With rev-vdW-DF2, we obtain for bcc gold a cell volume V (2 atoms) of 35.28 Å³.

Calculations on HfN6TiZr4 (space group Cm) with r²SCAN yield a cell volume V (Z = 2) of 278.1 Å³ and a volume per atom of 11.59 Å³.

Calculations on HfSe2 (space group Pbca) with MACE-MPA-0 (machine-learned potential) yield a cell volume V of 543.7 Å³ and a number of atoms in the cell of 24.

With r²SCAN, we obtain for F6MgPb (space group R-3) a cell volume V (hexagonal axes, Z = 3) of 329.3 Å³ and a volume per atom of 13.72 Å³.

With r²SCAN, we obtain for AlCl3 (aluminium trichloride) (space group C2/m) a cell volume V of 372.8 Å³ and a number of formula units Z of 4.

Calculations on Ba3Hf2O7 (space group I4/mmm) with r²SCAN yield a cell volume V of 379.9 Å³ and a number of formula units Z of 2.

With DFT-LDA, we obtain for Pb4SSe3 (space group P4/mmm) a cell volume V of 213.9 Å³ and a number of formula units Z of 1.

With r²SCAN, we obtain for Cr3P (space group I-4) a cell volume V (32 atoms) of 413.1 Å³.